{"compound": "Ti2WIn", "space_group": "P4/mmm, no. 123", "method": "DFT-r2SCAN", "net moment [μB/atom]": 0.00}